DFT results

DFT (r2SCAN) gives Rb2(NH3)2C2 [C2/m] an isochoric molar heat capacity at 50 K of 58 J/(mol K), an isochoric molar heat capacity at 100 K of 103 J/(mol K), an isochoric molar heat capacity at 200 K of 142 J/(mol K), an isochoric molar heat capacity at 298 K of 163 J/(mol K), an isochoric molar heat capacity at 600 K of 203 J/(mol K) and an isochoric molar heat capacity at 1000 K of 236 J/(mol K).